* HgO₂Sr (space group #166): DFT (r2SCAN) cell volume (hexagonal axes, 12 atoms) 244.9 Å³
* MnAgIn2S4 (space group I-42m): DFT-PBEsol unit-cell volume 375.5 Å³, number of formula units Z 2
* monoclinic Cu₂S₃Si: PET-OMat-S+D3(BJ) (machine-learned potential) cell volume V (24 atoms) 409.6 Å³, volume per atom 17.07 Å³
* Al₃Cu₂Mo₃ (space group #156): EAM (force field) volume of the unit cell (8 atoms) 132.7 Å³
* Cd₂SSeTe₂Zn₂ (space group #6): DFT (LDA) cell volume 212.2 Å³, number of atoms in the cell 8
* FeNa₃S₅Sn (space group #21): DFT (r2SCAN) cell volume V (40 atoms) 1022 Å³
* In₂MgSr (space group #225): hybrid DFT (HSE06) unit cell volume 444.3 Å³, number of formula units Z 4, volume per atom 27.77 Å³
* Ga₂O₄Sr (space group #182): hybrid DFT (HSE06) conventional cell volume 211.5 Å³, number of atoms in the cell 14
* α-quartz-type AsGaO₄: SevenNet-l3i5 (machine-learned potential) unit cell volume (18 atoms) 263.2 Å³
* Mg₅O₆Zn (space group #10): PET-OMat-S (machine-learned potential) conventional cell volume (12 atoms) 116.8 Å³
* In2TeO6 (space group P321): r²SCAN+rVV10 volume of the unit cell (27 atoms) 331.0 Å³
* CsCl-type CaHg (space group Pm-3m): optB88-vdW cell volume V 53.74 Å³, number of formula units Z 1, volume per atom 26.87 Å³